Calculated properties

compound  symmetry  method  γ (r2SCAN) [mJ/(mol K²)]
HgTh2  I4/mcm  r2SCAN with the coupling to phonons  11.76
GaInPdTe3  P3m1  r2SCAN with the coupling to phonons  13.41
GaLa3  Pm-3m  r2SCAN with the coupling to phonons  74.66
AgAu2  I4/mmm  r2SCAN with the coupling to phonons  2.23
AgMg9Si5  I-4  r2SCAN with the coupling to phonons  10.66
GaGePd  F-43m  r2SCAN with the coupling to phonons  3.63
LaScS2  R-3m  r2SCAN with the coupling to phonons  5.71
HfZnAl  Imma  r2SCAN with the coupling to phonons  5.39
Cd2La  P6/mmm  r2SCAN with the coupling to phonons  9.93
CdPd3  I4/mmm  r2SCAN with the coupling to phonons  5.99
GaZr2  I4/mcm  r2SCAN with the coupling to phonons  9.09
AgNa2Sn  F-43m  r2SCAN with the coupling to phonons  5.24
Nb7Se2  I4/mmm  r2SCAN with the coupling to phonons  25.16
BaPtRa  R3m  r2SCAN with the coupling to phonons  3.51
Au3Li2Sn  P-3m1  r2SCAN with the coupling to phonons  6.14
CdCuRa2  R3m  r2SCAN with the coupling to phonons  8.82
GaPd2Si  Fm-3m  r2SCAN with the coupling to phonons  5.25
GePtZn  F-43m  r2SCAN with the coupling to phonons  5.94
Be5Al3B4  I-42m  r2SCAN with the coupling to phonons  4.47
Sn3Sr  P4mm  r2SCAN with the coupling to phonons  5.38
LaTh2  I4/mmm  r2SCAN with the coupling to phonons  28.05
Rb2Au3Te3  P-62m  r2SCAN with the coupling to phonons  4.24
LaPtPb  P-62m  r2SCAN with the coupling to phonons  4.34
B2Ru2Th  Fddd  r2SCAN with the coupling to phonons  4.61